DFT results

Q: What does BEEF-vdW give for CaHfIrAl [F4̄3m, no. 216]?
A: The cell volume V (Z = 4) is 291.2 Å³.

Q: What does GGA-PBEsol give for TaRu5Al4 [P4/mmm]?
A: The cell volume V is 137.1 Å³ and the number of atoms in the cell is 10.

Task: estimate the MACE-MPA-0 (machine-learned potential) result for KCu₂VSe₄ [Ama2, no. 40].
Answer: cell volume V (32 atoms) 833.6 Å³

Q: What does optB88-vdW give for ordered Si₀.₅Ge₂.₅C [P3m1, no. 156]?
A: The cell volume V is 154.2 Å³ and the number of atoms in the cell is 8.

Q: What does GGA-PBEsol give for dhcp Pd?
A: The cell volume V is 58.24 Å³, the number of atoms in the cell is 4 and the volume per atom is 14.56 Å³.

Task: estimate the r2SCAN meta-GGA result for Nb2Ti2CN3 [I4/mmm].
Answer: cell volume V (16 atoms) 165.4 Å³ and volume per atom 10.34 Å³

Q: What does r2SCAN+rVV10 give for CaPdBi [F4̄3m, no. 216]?
A: The cell volume V (12 atoms) is 302.9 Å³.

Q: What does MACE-MPA-0 (machine-learned potential) give for Sr3Ta2TiO9 [P-3m1]?
A: The cell volume V is 196.2 Å³ and the number of atoms in the cell is 15.

Q: What does r2SCAN+rVV10 give for Ca₃Bi₂Sc₃Se₄ [P3̄m1, no. 164]?
A: The cell volume V is 300.7 Å³, the number of atoms in the cell is 12 and the volume per atom is 25.06 Å³.

Q: What does SevenNet-l3i5+D3(BJ) (machine-learned potential) give for CaAs2S4 [R-3m]?
A: The cell volume V (hexagonal axes, 21 atoms) is 431.4 Å³.

Q: What does HSE06 hybrid DFT give for olivine Mn₂GeO₄?
A: The cell volume V is 341.9 Å³ and the number of atoms in the cell is 28.

Q: What does r2SCAN meta-GGA give for Ba₈RhPd₂In [P2/m, no. 10]?
A: The cell volume V (Z = 1) is 565.8 Å³.

Task: estimate the GGA-PBEsol result for cubic K₂AgSbCl₆.
Answer: cell volume V 1151 Å³ and number of atoms in the cell 40

Q: What does GGA-PBEsol give for CrMoPt₂Ni₁₂ [Cmmm, no. 65]?
A: The cell volume V (32 atoms) is 363.0 Å³.

Q: What does r2SCAN+rVV10 give for BPS₄ [I4̄, no. 82]?
A: The cell volume V is 224.5 Å³ and the number of formula units Z is 2.

Q: What does r2SCAN meta-GGA give for TmAuGe [P6₃mc, no. 186]?
A: The cell volume V is 120.7 Å³ and the number of formula units Z is 2.

Q: What does GGA-PBEsol give for Hg₂Cd₅S₆Te [R3m, no. 160]?
A: The cell volume V (hexagonal axes) is 1102 Å³ and the number of atoms in the cell is 42.

Q: What does r2SCAN meta-GGA give for Sr₃Rh₄Ga₂ [C2/m, no. 12]?
A: The cell volume V is 399.4 Å³ and the number of atoms in the cell is 18.

Task: estimate the r2SCAN+rVV10 result for CdMoTe₂ [Cm, no. 8].
Answer: cell volume V (48 atoms) 1531 Å³ and volume per atom 31.90 Å³

Q: What does GGA-PBEsol give for Cu₃Si₄O₁₂ [Im3̄, no. 204]?
A: The cell volume V is 320.8 Å³, the number of atoms in the cell is 38 and the volume per atom is 8.441 Å³.

Task: estimate the GGA-PBEsol result for RePt₃Fe₄ [Fmm2, no. 42] (remark: not the ground state; doubtful).
Answer: cell volume V 412.5 Å³ and number of formula units Z 4

Q: What does GGA-PBEsol give for Nb8Al [Fmmm]?
A: The cell volume V is 624.2 Å³ and the number of formula units Z is 4.

Task: estimate the DFT-LDA result for zinc-blende HgTe.
Answer: cell volume V (8 atoms) 268.9 Å³

Task: estimate the revPBE result for KNbO₃ [Pm3̄m, no. 221].
Answer: cell volume V (Z = 1) 66.62 Å³ and volume per atom 13.32 Å³